We ran the study of adsorption in HSE06+D4 (starting from r2SCAN's structures) on the rhombohedral lanthanum aluminium oxide(10-14) surface (slab: large) and found that its OH adsorption energy (HSE06+D4) is 1.11 eV.
We ran the study of adsorption in HSE06+D4 (starting from r2SCAN's structures) on the SrBiO3(111) surface (space group P2_1/c) (remark: at this coverage) and found that its OH adsorption energy (HSE06+D4) is 0.97 eV.